Calculated properties

Calculations on CsMnF4·2H2O [C2/c] with r2SCAN+U yield a convex hull distance ΔE_hull of 0.0 meV/atom and a crystal density of 3.22 g/cc. In the lab, it shows a density of 3.19 g/cm³ (monoclinic, C2/c, measured density).
Calculations on V5Mo4 [P-3m1] with HSE06 hybrid DFT yield a density of states N(E) averaged over approximately EF ± 0.2 eV of 0.717 states/eV per atom.
Calculations on AgSb [C2/m] with r2SCAN meta-GGA yield a main component Vzz of the EFG tensor at Ag of 5.11 ×10²¹ V/m², a quadrupole asymmetry parameter for silver of 0.72, a main component Vzz of the EFG tensor at Sb of -13.3 ×10²¹ V/m², a quadrupole asymmetry parameter for antimony of 0.23, a modulus of the antimony nuclear quadrupole coupling e²Qq/h of 175 MHz and a highest ν_NQR(Sb) of 51.9 MHz.
With r2SCAN with HSE06 band edges, we obtain for a selenium-on-phosphorus substitution (Se_P) in filled skutterudite CeFe4P12 (at the allowed chemical potentials that minimize its formation energy) a defect formation energy at mid-gap of 1.34 eV.
Calculations on MgSc2ZrO6 [R3] with r2SCAN meta-GGA yield a bulk modulus B0 of 175 GPa.
Calculations on BaIr3Si2 [P6/mmm] with r2SCAN meta-GGA yield a calculated energy gap of 0.00 eV.
With r2SCAN+rVV10, we obtain for Hf2WV2Se10 [P-3m1] a net spin moment of 0.14 μB/atom.
Calculations on CsYI4 [C2/c] with HSE06 hybrid DFT yield a calculated energy gap of 3.95 eV.
With r2SCAN+rVV10, we obtain for C16H18Br2N2NiO2S4 [P-1] a 2p-projected electron count per N site in the occupied bands of 3.1, an occupied N 2p band centre relative to the VBM of -5.62 eV, a 1s-projected electron count per H site in the occupied bands of 0.6, an occupied H 1s band centre relative to the VBM of -6.38 eV, a 3d-projected electron count per Ni site in the occupied bands of 8.4 and an occupied Ni 3d band centre relative to the VBM of -2.22 eV.
Calculations on a nitrogen-on-sulfur substitution (N_S) in Rb2GeS3 [C2/m] (4g site at (0, 0.26, 0)) with HSE06 hybrid DFT yield a transition level ε(2+/+) measured from the VBM of 0.14 eV, a transition level ε(2+/+) measured down from the CBM of 3.25 eV, a transition level ε(+/0) measured from the VBM of 0.38 eV, a transition level ε(+/0) measured down from the CBM of 3.01 eV, a transition level ε(0/−) measured from the VBM of 1.73 eV and a transition level ε(0/−) measured down from the CBM of 1.66 eV.
Calculations on KAuS5 [Ibam] with r2SCAN meta-GGA yield a convex hull distance ΔE_hull of 0.0 meV/atom, a cohesive energy per atom of 3.13 eV atom⁻¹, a crystal density of 3.67 g/cc and a formation energy per atom including spin-orbit coupling of -0.405 eV atom⁻¹.
With r2SCAN meta-GGA, we obtain for La5Ru2Sn [I4/mcm] a CIELAB lightness L* of 81, a redness (a*) of -1, a CIELAB b* of 1 and a colour coordinate C* (CIELAB) of 2.
Calculations on W15IrB16 [C2] with r2SCAN meta-GGA yield a G of 176 GPa and a Young's modulus of elasticity of 452 GPa.
Calculations on non-crystalline In2O3-SnO2-ZnO (molar ratio 23.5:43.2:33.3) with r2SCAN with HSE06's shift (remark: a learned potential made the glass) yield a refractive index at 633 nm of 2.116.
Calculations on K3PaU2O9 [P-3m1] with r2SCAN meta-GGA yield a highest spin moment in any atom-centred sphere of 0.91 μB.
With r2SCAN meta-GGA, we obtain for a (10-13) slab of Sc2Hf3N4 [P-3m1] (terminated by HfN over ScN) an outward relaxation of surface N atoms relative to the slab center of 0.00 Å and an outward relaxation of surface Hf atoms relative to the slab center of -0.08 Å.